Simulation summary

Within r2SCAN, Cu$_{3}$PbS$_{4}$ (I-42m) is found to have a total magnetic moment of 0.00 μB/formula unit.
Within r2SCAN+U, AlFeMn$_{2}$O$_{6}$ (P1) is found to have a total magnetic moment of 3.0 μB/formula unit.
Mn$_{2}$Mg$_{2}$Te$_{3}$Se (Fmm2) was studied in CAM-B3LYP (remark: not the ground state), where its total magnetic moment equals 10.0 μB/formula unit.
Within r2SCAN+rVV10, Cr$_{2}$CsOS$_{2}$ (Pmma) is found to have a total magnetic moment of 0.00 μB/formula unit.
Fe4Co2SnSi (P-4m2) was studied in HSE03, where its total magnetic moment equals 13.53 μB/formula unit.
NbNaN$_{2}$ (R-3m) was studied in r2SCANh, where its total magnetic moment equals 0.00 μB/formula unit.
NiRe (P4/mmm) was studied in r2SCAN (remark: the magnetic order is undecided), where its total magnetic moment equals 0.3 μB/formula unit.
ZrCuBaRbO$_{4}$ (P4/nmm) was studied in r2SCAN, where its total magnetic moment equals 0.00 μB/formula unit.
Within r2SCAN, Ba7Sr8NbO16 (R-3m) is found to have a total magnetic moment of 0.00 μB/formula unit.
CH4S6 (R3) was studied in r2SCAN+rVV10, where its total magnetic moment equals 0.00 μB/formula unit.
Mo$_{4}$VSc$_{2}$MnNi$_{2}$Li$_{6}$O$_{16}$ (P222) was studied in r2SCAN+U (remark: the magnetic order is undecided), where its total magnetic moment equals 2.00 μB/formula unit.
NiLa$_{2}$Se$_{4}$ (Fmmm) was studied in r2SCAN0, where its total magnetic moment equals 0.00 μB/formula unit.
Within r2SCAN+U, TiGeMoO$_{6}$ (Pna2$_{1}$) is found to have a total magnetic moment of 0.00 μB/formula unit.
Within r2SCAN+rVV10, hexagonal niobium diboride is found to have a total magnetic moment of 0.00 μB/formula unit.
GdNaCs$_{2}$F$_{6}$ (Fm-3m) was studied in PBE+U, where its total magnetic moment equals 7.0 μB/formula unit.
K2BaCl4 (I4/mmm) was studied in r2SCAN+rVV10, where its total magnetic moment equals 0.00 μB/formula unit.
Within r2SCAN, Na$_{2}$CsAs$_{4}$ (P4/mmm) is found to have a total magnetic moment of 0.00 μB/formula unit.
Within r2SCAN, BaLa2Ru2Ge2O (P4/nmm) is found to have a total magnetic moment of 0.00 μB/formula unit.
SnMn$_{4}$Cs$_{2}$Te$_{3}$ (Amm2) was studied in r2SCAN, where its total magnetic moment equals 0.00 μB/formula unit.
Within r2SCAN, PbSb2O6-type strontium metaantimonate (P-31m) is found to have a total magnetic moment of 0.00 μB/formula unit.
HfTe3 (P21/m) was studied in r2SCAN+rVV10, where its total magnetic moment equals 0.00 μB/formula unit.
Ni$_{2}$CoRu (Cc) was studied in r2SCAN (remark: another spin order may be lower), where its total magnetic moment equals 4.05 μB/formula unit.
NdCuIn3 (I4mm) was studied in r2SCAN (remark: another spin order may be lower), where its total magnetic moment equals 3.37 μB/formula unit.
SnLa$_{2}$Se (R-3m) was studied in r2SCAN+rVV10, where its total magnetic moment equals 0.00 μB/formula unit.
Rh$_{2}$PtO$_{4}$ (P4$_{2}$/mmc) was studied in r2SCAN, where its total magnetic moment equals 2.47 μB/formula unit.
PaN$_{2}$ (C2/c) was studied in r2SCAN, where its total magnetic moment equals 0.82 μB/formula unit.
BaMn$_{2}$PBi (I4mm) was studied in LDA (remark: not the ground state), where its total magnetic moment equals 3.40 μB/formula unit.
Within HSE12s, PdNi$_{3}$ (I4/mmm) (remark: doubtful: the run may have ended in a false, metastable or unconverged electronic or spin state) is found to have a total magnetic moment of 3.39 μB/formula unit.
Within r2SCAN+rVV10, Pu$_{2}$KBr$_{5}$ (Immm) is found to have a total magnetic moment of 0.00 μB/formula unit.
Within r2SCAN, Ti$_{2}$CH (P3m1) is found to have a total magnetic moment of 0.00 μB/formula unit.
tetragonal scheelite BiVO4 (I41/a) was studied in r2SCAN+rVV10, where its total magnetic moment equals 0.00 μB/formula unit.
Within r2SCAN, HfMn$_{3}$K$_{2}$F$_{12}$ (R-3m) (remark: another spin order may be lower) is found to have a total magnetic moment of 5.00 μB/formula unit.